Simulation summary

DFT-r2SCAN run on SrGe3 (Pm-3m) finished: fraction of incident solar radiation absorbed by a flat surface = 18 %, plasmonic quality factor −ε1/ε2 at 532 nm = 1.81, power reflection coefficient at 532 nm = 84 %, visible light transmittance of a film 10 nm thick = 14 %, reflectivity difference ΔR between polarisations at λ = 532 nm = 0 points
DFT-r2SCAN run on SrMg3P (Pm-3m) finished: fraction of incident solar radiation absorbed by a flat surface = 39 %, plasmonic quality factor −ε1/ε2 at 532 nm = 0.79, power reflection coefficient at 532 nm = 62 %, visible light transmittance of a film 10 nm thick = 32 %, reflectivity difference ΔR between polarisations at λ = 532 nm = 0 points
DFT-r2SCAN run on YRu2Si2 (I4/mmm) finished: fraction of incident solar radiation absorbed by a flat surface = 48 %, plasmonic quality factor −ε1/ε2 at 633 nm = 0.00, power reflection coefficient at 633 nm = 47 %, visible light transmittance of a film 10 nm thick = 30 %, reflectivity difference ΔR between polarisations at λ = 633 nm = 0 points, ωp,mid/ωp,max (principal values) = 0.77
DFT-r2SCAN run on ZrNi2Si2 (I4/mmm) finished: fraction of incident solar radiation absorbed by a flat surface = 46 %, plasmonic quality factor −ε1/ε2 at 633 nm = 0.00, power reflection coefficient at 633 nm = 45 %, reflectivity difference ΔR between polarisations at λ = 633 nm = 5 points, ωp,mid/ωp,max (principal values) = 0.72
r2SCAN+rVV10 run on lutetium monotelluride (LuTe) (P63/mmc) finished: fraction of incident solar radiation absorbed by a flat surface = 55 %, plasmonic quality factor −ε1/ε2 at 532 nm = 0.13, power reflection coefficient at 532 nm = 34 %, visible light transmittance of a film 10 nm thick = 53 %
DFT-r2SCAN run on zirconium silicon telluride (ZrSiTe) (P4/nmm) finished: fraction of incident solar radiation absorbed by a flat surface = 58 %, plasmonic quality factor −ε1/ε2 at 633 nm = 0.00, power reflection coefficient at 633 nm = 36 %, visible light transmittance of a film 10 nm thick = 38 %, reflectivity difference ΔR between polarisations at λ = 633 nm = 0 points
r2SCAN+rVV10 run on LiCuTe2 (Pmm2) finished: fraction of incident solar radiation absorbed by a flat surface = 56 %, plasmonic quality factor −ε1/ε2 at 633 nm = 0.40, power reflection coefficient at 633 nm = 42 %
DFT-r2SCAN run on PdGa2 (Fm-3m) finished: fraction of incident solar radiation absorbed by a flat surface = 22 %, plasmonic quality factor −ε1/ε2 at 633 nm = 1.81, power reflection coefficient at 633 nm = 79 %, visible light transmittance of a film 10 nm thick = 41 %, reflectivity difference ΔR between polarisations at λ = 633 nm = 0 points, ωp,mid/ωp,max (principal values) = 1
DFT-r2SCAN run on Ca2Cu (Pnma) finished: fraction of incident solar radiation absorbed by a flat surface = 26 %, plasmonic quality factor −ε1/ε2 at 555 nm = 1.73, power reflection coefficient at 555 nm = 75 %, visible light transmittance of a film 10 nm thick = 58 %, reflectivity difference ΔR between polarisations at λ = 555 nm = 4 points
r2SCAN+rVV10 run on Ba2Zn3I (R-3m) finished: fraction of incident solar radiation absorbed by a flat surface = 49 %, plasmonic quality factor −ε1/ε2 at 633 nm = 0.04, power reflection coefficient at 633 nm = 52 %
r2SCAN+rVV10 run on TaNbS4 (P-3m1) finished: fraction of incident solar radiation absorbed by a flat surface = 56 %, plasmonic quality factor −ε1/ε2 at 633 nm = 0.10, power reflection coefficient at 633 nm = 44 %
DFT-r2SCAN run on Th3CdC (Pm-3m) finished: fraction of incident solar radiation absorbed by a flat surface = 39 %, plasmonic quality factor −ε1/ε2 at 450 nm = 0.65, power reflection coefficient at 450 nm = 61 %, reflectivity difference ΔR between polarisations at λ = 450 nm = 0 points
DFT-r2SCAN run on SrSn4As5 (R-3m) finished: fraction of incident solar radiation absorbed by a flat surface = 41 %, plasmonic quality factor −ε1/ε2 at 633 nm = 0.00, power reflection coefficient at 633 nm = 54 %, visible light transmittance of a film 10 nm thick = 15 %
DFT-r2SCAN run on LiMgHg (P63/mmc) finished: fraction of incident solar radiation absorbed by a flat surface = 17 %, plasmonic quality factor −ε1/ε2 at 800 nm = 1.41, power reflection coefficient at 800 nm = 83 %, visible light transmittance of a film 10 nm thick = 29 %, reflectivity difference ΔR between polarisations at λ = 800 nm = 2 points, ωp,mid/ωp,max (principal values) = 1
DFT-r2SCAN run on LiZnIn (Pnma) finished: fraction of incident solar radiation absorbed by a flat surface = 32 %, plasmonic quality factor −ε1/ε2 at 250 nm = 2.42, power reflection coefficient at 250 nm = 77 %, visible light transmittance of a film 10 nm thick = 13 %, reflectivity difference ΔR between polarisations at λ = 250 nm = 9 points
DFT-r2SCAN run on Pt3Ga5Si (P3m1) finished: fraction of incident solar radiation absorbed by a flat surface = 25 %, plasmonic quality factor −ε1/ε2 at 633 nm = 1.97, power reflection coefficient at 633 nm = 79 %, visible light transmittance of a film 10 nm thick = 51 %, reflectivity difference ΔR between polarisations at λ = 633 nm = 2 points, ωp,mid/ωp,max (principal values) = 1